Simulation summary

According to VASP (PBE), mixed F/P-terminated Si(111) (F:P = 2:1) (remark: counted from the hydrogen-terminated face) has a change in surface stress of 1.80 N/m.